crystal; space group; system; theory; remark; result
Au1 Cr2 H1 S4; No. 187; -; DFT-r2SCAN; -; total magnetic moment per atom 0.00 μ_B/atom
Au2 Pd9 V1; No. 123; -; DFT-r2SCAN; -; magnitude of the V spin magnetic moment with spin-orbit coupling 1.43 Bohr magnetons
Ag1 Co1 La2 N1; No. 123; -; DFT-r2SCAN; -; "abs. cross section per particle volume (small sphere in water, 400–700 nm) 23 μm²/μm³; abs. cross section per particle volume (small sphere in water, 700–1350 nm) 7.0 μm²/μm³"
natisite-type Na₂TiGeO₅; -; -; DFT-r2SCAN; -; "2p-projected electron count per O site in the occupied bands 5.0; occupied O 2p band center relative to the valence band maximum -2.17 eV"
CuTiF₆ (copper(II) hexafluorotitanate); No. 2; -; DFT-r2SCAN; -; atomic volume 12.6 Å3/atom
Co5 Cu1 Mo1 Ta1; No. 123; -; r2SCAN+rVV10; -; atomic volume 11.6 Å3/atom
Bi4 O11 V2; No. 2; Bi vacancy, 2i site at (0.25, 0.47, 0.66), under the growth conditions most favorable for the defect; r2SCAN with HSE06 band edges; -; formation energy with the Fermi level at midgap 2.45 eV
Na2LiSnBr6; R3; -; r2SCAN+rVV10; -; total magnetic moment per atom 0.00 μ_B/atom
Mg1 Pb1 Se6 Sn4; No. 10; -; DFT-PBEsol; -; ΔHf -0.57 eV per atom
(C6H10N2)Br2; P-1; -; r2SCAN+rVV10; -; "distance to the convex hull 145 meV per atom; cohesive energy 4.35 eV per atom; mass density 2.15 g/cm³"
As4 Ga4 In1 N1; No. 160; Cd-on-Ga substitution (site 1 of 4), site fraction 1/16; AM05; doubtful; "net spin magnetization integrated over the cell 0.000 Bohr magnetons; largest local spin magnetic moment μ_spin 0.000 Bohr magnetons"
Hg1 Mg1 Se4 Zn2; No. 121; Al-on-Mg substitution; r2SCAN+rVV10 with HSE06 band edges; -; "transition level ε(0/+) measured from the VBM 1.96 eV; donor ionization energy (0/+) 0.02 eV"
Mo1 Ni5; No. 65; at 8 GPa; DFT-r2SCAN; -; electronic density of states near the Fermi level (within about 0.2 eV) 0.846 states/eV per atom
Ag1 F1 Hg1 Se1; No. 51; -; DFT-r2SCAN; -; "mass density 7.81 g/cm³; energy relative to competing phases 30 meV per atom; cohesive energy 2.42 eV per atom"
Cu2GaBS4; I-4; Si on Ga's site; DFT-HSE06; -; "transition level ε(-/+) measured from the VBM 2.16 eV; transition level ε(-/+) measured down from the CBM 0.92 eV; transition level ε(3-/-) measured from the VBM 2.93 eV; transition level ε(3-/-) measured down from the CBM 0.15 eV"
film of trigonal MgBr₂ (0001) on trigonal Te (101̄0); -; -; r2SCAN+rVV10; -; "work of separation 0.164 J/m2; minimum interfacial distance 3.63 Å; potential step due to the interface dipole -0.0839 eV"
Cd1 Cu2 Ge1 S2 Te2; No. 42; free holes; r2SCAN with spin–orbit coupling; The undoped crystal's own electrons and holes change the coefficient by 10 μV/K or more up to 10¹⁸ per cm³ at 300 K, up to 10¹⁹ at 600 K and up to 10²⁰ at 900 K, and the second set's often at heavier doping and lower temperature too. Those values, of which some even have their sign reversed, hang on the gap, and on giving electrons and holes the same relaxation time. r2SCAN usually makes a gap too narrow. HSE06 gives these bands a gap of 0.72 eV; "maximum PF/τ at 300 K 17 ×10¹⁰ W/(m K² s); maximum PF/τ at 600 K 41 ×10¹⁰ W/(m K² s); maximum PF/τ at 900 K 59 ×10¹⁰ W/(m K² s)"
tetragonal LaVO4; I41/amd; neutral V vacancy; DFT-r2SCAN; -; net moment change per monovacancy (ΔM_vac) 1 Bohr magnetons
Al3 Co4 Mn1; No. 47; -; DFT-r2SCAN; -; "Mn 3d partial density of states at the Fermi level per eV per Mn atom 0.37; Co 3d partial density of states at the Fermi level per eV per Co atom 0.40; Al 3p partial density of states at the Fermi level per eV per Al atom 0.11"
(011̄8)-oriented As1 Se3 Si1 surface; No. 148; Se termination above Se, As (out of SiAs), Si (out of SiAs), Se, Se and Se, from the bulk band edges; DFT-HSE06; -; E_vac − E_CBM 3.79 eV
film of hexagonal CaIn₂P₂ (101̄2) on cubic Si (100), lattice match 2; -; -; r2SCAN+rVV10; -; "minimum interfacial distance 2.23 Å; potential step due to the interface dipole -0.643 eV"
In6 Ir1 Sr1; No. 51; recoil-free γ-ray resonance absorption by iridium-193; DFT-r2SCAN; -; Ir isomer shift relative to Ir metal -0.57 mm/s
D022 NbNi₃; -; -; r2SCAN with the coupling to phonons; -; electronic heat capacity coefficient γel (r2SCAN functional) 4.26 mJ/(mol K²)
La2 Ni1 O6 Pt1; No. 12; Cr-on-Ni substitution, site fraction 1/4; SOGGA; not the ground state; net spin magnetization integrated over the cell 8.032 Bohr magnetons